Computed values

* Au<sub>2</sub>Pd<sub>2</sub>SnSb (R3m, No. 160): PET-OMAD-S (machine-learned potential) elastic constant C11 109.3 GPa, elastic constant C12 101.5 GPa, elastic constant C13 93.97 GPa, elastic constant C33 160.8 GPa, elastic constant C44 41.56 GPa
* Mo<sub>6</sub>AlSi (P4/mmm, No. 123): DFT-PBEsol (remark: doubtful: the cell is unstable against strain in DFT) elastic constant C11 208.3 GPa, elastic constant C12 283.0 GPa, elastic constant C13 225.8 GPa, elastic constant C33 268.8 GPa, elastic constant C44 59.75 GPa
* MgTaIr2 (P4/mmm): DFT-PBEsol (remark: doubtful: the cell is unstable against strain in DFT) elastic constant C11 136.4 GPa, elastic constant C12 307.3 GPa, elastic constant C13 141.3 GPa, elastic constant C33 293.2 GPa, elastic constant C44 89.45 GPa
* Sc<sub>4</sub>Fe (I4/m, No. 87): PET-OMat-S (machine-learned potential) elastic constant C11 70.77 GPa, elastic constant C12 51.34 GPa, elastic constant C13 38.74 GPa, elastic constant C33 124.8 GPa, elastic constant C44 24.02 GPa
* NbFe<sub>3</sub>Ga<sub>2</sub> (P-3m1, No. 164): DFT (r2SCAN) (remark: doubtful) elastic constant C11 237.5 GPa, elastic constant C12 98.23 GPa, elastic constant C13 59.06 GPa, elastic constant C33 281.0 GPa, elastic constant C44 -11.62 GPa
* HfSi2C3 (P3m1): DFT-PBEsol (remark: doubtful: the cell is unstable against strain in DFT) elastic constant C11 337.3 GPa, elastic constant C12 112.0 GPa, elastic constant C13 89.02 GPa, elastic constant C33 426.2 GPa, elastic constant C44 -62.61 GPa
* Nb<sub>2</sub>MoN<sub>3</sub> (I4/mmm, No. 139): PET-OMat-S (machine-learned potential) elastic constant C11 345.7 GPa, elastic constant C12 329.9 GPa, elastic constant C13 161.5 GPa, elastic constant C33 336.7 GPa, elastic constant C44 -0.61 GPa
* Au<sub>2</sub>TiF<sub>6</sub> (P-31m, No. 162): DFT (LDA) (remark: doubtful: the cell is unstable against strain in DFT) elastic constant C11 89.32 GPa, elastic constant C12 73.89 GPa, elastic constant C13 87.08 GPa, elastic constant C33 215.9 GPa, elastic constant C44 -20.00 GPa
* Re<sub>3</sub>B (Cmcm, No. 63): r2SCAN+D3 (remark: from a calculation that gave no moduli) elastic constant C11 635 GPa, elastic constant C12 285 GPa, elastic constant C13 283 GPa, elastic constant C33 613 GPa, elastic constant C44 -16.4 GPa, elastic constant C66 248 GPa
* Cu<sub>2</sub>PtNiAl<sub>2</sub> (P4mm, No. 99): DFT-PBEsol (remark: doubtful: the cell is unstable against strain in DFT) elastic constant C11 130.0 GPa, elastic constant C12 193.8 GPa, elastic constant C13 152.5 GPa, elastic constant C33 240.8 GPa, elastic constant C44 109.2 GPa
* Ti<sub>2</sub>GaAl (Fm-3m, No. 225): MACE-MPA-0 (machine-learned potential) (remark: doubtful: the cell is unstable against strain in DFT) elastic constant C11 21.55 GPa, elastic constant C12 123.7 GPa, elastic constant C44 49.96 GPa
* Ba<sub>3</sub>NAs (P6<sub>3</sub>/mmc, No. 194): PET-OMAD-S+D3(BJ) (machine-learned potential) (remark: doubtful: the cell is unstable against strain in DFT) elastic constant C11 80.70 GPa, elastic constant C12 18.71 GPa, elastic constant C13 9.32 GPa, elastic constant C33 85.22 GPa, elastic constant C44 -19.83 GPa